DFT results

At the r2SCAN+rVV10 level, ZnGe2P2 [I41/amd] shows a unit-cell volume (20 atoms) of 407.4 Å³. At the r2SCAN level, gadolinium yttrium oxide (Gd3YO6) [#206] shows a cell volume (80 atoms) of 1243 Å³ and a volume per atom of 15.54 Å³. At the SevenNet-0 (machine-learned potential) level, wurtzite indium antimonide shows a unit cell volume (Z = 2) of 146.2 Å³. According to r2SCAN+D3(BJ), ZrSnPtSe3Te3 [Cm] has a unit cell volume of 965.7 Å³ and a number of atoms in the cell of 36.